DFT results

AgMnSbCl₆ in #163
functional: r²SCAN+U+rVV10
mean Bader charge on silver atoms: 0.67 e
mean Bader charge on manganese atoms: 1.45 e
mean Bader charge on antimony atoms: 1.69 e
mean Bader charge on chlorine atoms: -0.64 e

carbon dioxide in #62
functional: PET-OMAD-S+D3(BJ) (machine-learned potential)
lowest zone-center optical phonon frequency (negative if imaginary): 30.18 1/cm

barium tin hydride Ba₄SnH₁₀ in #87
functional: PET-MAD-S 1.6 (machine-learned potential)
remark: without LO-TO splitting
highest-frequency Γ mode without LO–TO splitting: 961 1/cm

AgZnGaS3 in Cm
functional: r2SCAN
cell volume per atom: 20.9 Å^3/atom

indium gallium aluminum antimonide InGaAlSb₃ in #20
functional: PBEsol
lowest zone-center optical phonon frequency (negative if imaginary): 41.12 1/cm
mean κ_lat (T = 300 K): 11.62 W m-1 K-1
isotropic average of the lattice thermal conductivity tensor at 300 K in the absence of isotopic disorder: 11.68 W m-1 K-1

Ag₂GaBS₄ in #82
functional: r²SCAN's bands fitted to HSE06's (with spin-orbit coupling)
band gap used in the calculation (HSE06 with spin-orbit coupling): 2.80 eV

cadmium mercury telluride CdHg₃Te₄ in #38
functional: MS1
cell volume per atom: 34.7 Å^3/atom

ScTeSe in #2, temperature: 600, bands: hse06, carriers: electrons, doping: 19
functional: AMSET without the carriers' screening of phonons (r²SCAN's bands fitted to HSE06's, with spin-orbit coupling)
n-type Seebeck coefficient S (10¹⁹ cm⁻³, 600 K, AMSET): -409 uV/K
n-type PF_max at 600 K calculated with AMSET: 49.7 μW/(cm K²)
peak n-type thermoelectric power factor S²σ at 600 K along the most favorable axis, from AMSET: 145.6 μW/(cm K²)
AMSET n-type PF_best/PF_worst at 600 K and the optimal doping for the best axis: 139.5
zT_max (n-type, 600 K, assumed κ_lat): 1.50

copper molybdenum telluride Cu₂MoTe₄ in #82
functional: r²SCAN+rVV10
calculated largest gap near EF: 0.489 eV
calculated E_LUMO − E_HOMO: 0.489 eV

intermetallic Co₇Ir in #123
functional: PBEsol+DMFT
largest paramagnetic-state d-shell local moment at long times: 1.289 μB
instantaneous d-shell moment (maximum over sites): 1.764 μB
mass enhancement m*/m: 3.488

CuSnSeF in #129, holes
functional: r²SCAN + spin-orbit coupling
remark: The undoped crystal's own electrons and holes change the coefficient by 10 μV/K or more up to 10¹⁸ per cm³ at 600 K and up to 10¹⁹ at 900 K, and the second set's often at heavier doping and lower temperature too. Those values, of which some even have their sign reversed, hang on the gap, and on giving electrons and holes the same relaxation time. r2SCAN usually makes a gap too narrow. HSE06 gives these bands a gap of 1.23 eV
maximum PF/τ at 300 K: 32 ×10¹⁰ W/(m K² s)
maximum PF/τ at 600 K: 64 ×10¹⁰ W/(m K² s)
maximum PF/τ at 900 K: 85 ×10¹⁰ W/(m K² s)

intermetallic CrMn₅Ru₂ in #5
functional: r2SCAN
g(EF): 0.57 per eV per atom

intermetallic HfRh₄Zn₂Ga in #123, (001)-oriented surface, ZnGa termination above 2 Rh and, on the other side, 2 Rh termination above HfZn
functional: r2SCAN
averaged surface energy E_surf: 2.31 J/m2
azimuthally averaged mean surface stress (tensile > 0): 0.5 N/m

calcium platinum silicide CaPtSi in #198, (001)-oriented surface, 9.5 Å thick film
functional: HSEsol
calculated electronic band gap: 0.00 eV

AgCuHgGeTe₄ in #82, temperature: 300
functional: HSE06
c-axis lattice thermal conductivity at 300 K from the Boltzmann transport equation with HSE06: 1.39 W m-1 K-1

cesium cerium actinium oxide Cs₃CeAc₂O₆ in #12
functional: r²SCAN+U
magnitude of the spin contribution to the cerium magnetic moment in the presence of SOC: 0.92 μB
total spin magnetic moment with spin-orbit coupling: 0.99 μB per formula unit

Bi₂Se₃O₁₀(110)/CuSbS₂(001)
functional: r²SCAN+rVV10 with HSE06 band edges
valence-band offset (Bi₂Se₃O₁₀ minus CuSbS₂): -2.87 eV

Pt8Si2B in C2/m
functional: r2SCAN
stiffness matrix element C11: 280 GPa
stiffness matrix element C12: 216 GPa
stiffness matrix element C13: 174 GPa
stiffness matrix element C22: 302 GPa
stiffness matrix element C23: 161 GPa
stiffness matrix element C33: 364 GPa

Cs₂Pb₂I₄ClBr in #38
functional: HSE06
calculated electronic band gap: 2.17 eV

intermetallic BaPdPb₃ in #107
functional: HSE06
remark: doubtful
D(E) averaged from about 0.2 eV below to about 0.2 eV above EF: 0.316 states/eV per atom

zirconium triselenide in #63, (010)-plane biaxial strain: -1%
functional: MGGAC
calculated direct band gap: 1.083 eV

In₂Al₄Sb₃As₃ in #156
functional: r²SCAN+D3(BJ)
remark: doubtful: the gap is so narrow that the bands may be crossed or inverted
calculated direct band gap: 0.117 eV

intermetallic SrPdSn₃ in #107
functional: r2SCAN
energy below which phonons contribute half of the electrical resistivity at 77 K: 8.5 meV

barium strontium antimonide Ba₈SrSb₆ in #148, calculated at 300 K
functional: r²SCAN+rVV10
frequency at 50% cumulative lattice thermal conductivity: 23 1/cm
frequency at 90% cumulative lattice thermal conductivity: 73 1/cm